{"formula": "Pb3SnSe4", "sg": "P4/mmm", "xc": "GFN1-xTB (tight binding)", "V/N [A^3/atom]": 25.0}
{"formula": "Sc3Ni7Zn2", "sg": "R-3m", "xc": "r²SCAN", "V/N [A^3/atom]": 13.4}
{"formula": "Y2BiO2", "sg": "I4/mmm", "case": "+4.5% uniaxial strain along [100]", "xc": "HSE", "V/N [A^3/atom]": 20.5}
{"formula": "Ge3Si2C", "sg": "I-4m2", "case": "+0.5% biaxial strain in the (001) plane", "xc": "r²SCAN", "V/N [A^3/atom]": 18.1}